First-principles data

Calculations on tetragonal Na4OIBr (I4mm, no. 107) with r²SCAN + SOC yield a valence-band spin-splitting energy of 0.00 meV and a spin splitting of the conduction band of 0.00 meV.
With r2SCAN meta-GGA, we obtain for hexagonal Sc4ZnGeC2 (P-6m2, no. 187) an elastic shear modulus of 59.0 GPa, a tensile modulus of 146 GPa, a Poisson's ratio ν of 0.24, a crystal density of 4.21 g cm⁻³, a bulk modulus −V(∂P/∂V) of 93.0 GPa and a universal anisotropy index A^U of 0.10.